Simulation summary

Task: estimate the r²SCAN+rVV10 and r²SCAN result for ZrSnTe4 (#36).
Answer: averaged LO-phonon energy ELO 15 meV

Task: estimate the DFT-r2SCAN result for Ca2Nb2O7 (#12).
Answer: energy offset between the first and second valence bands 0.02 eV

Task: estimate the DFT-PBEsol result for SnSiGe2 (Pmm2).
Answer: lowest Γ-point phonon frequency excluding acoustic modes (imaginary reported as negative) 65.74 1/cm, direction-averaged lattice contribution to the thermal conductivity at 300 K 35.37 W m-1 K-1 and directionally averaged lattice thermal conductivity at 300 K without isotope scattering 38.88 W m-1 K-1

Task: estimate the r²SCAN+rVV10 result for SrBi2O4 (#12) (temp. 300 K).
Answer: cutoff frequency for 50% of the phonon heat transport 40 1/cm and cutoff frequency for 90% of the phonon heat transport 386 1/cm